Simulation summary

r2SCAN+SOC run on RbLaW2O8 (space group C2/m), holes (remark: The holes are so heavy that they may hop rather than move in bands, which the calculation assumes) finished: absolute Seebeck coefficient S(T = 900 K) at doping level N = 1e+18 cm⁻³ = 800 uV/K, absolute Seebeck coefficient S(T = 900 K) at doping level N = 1e+19 cm⁻³ = 602 uV/K, absolute Seebeck coefficient S(T = 900 K) at doping level N = 1e+20 cm⁻³ = 403 uV/K, absolute Seebeck coefficient S(T = 900 K) at doping level N = 1e+21 cm⁻³ = 206 uV/K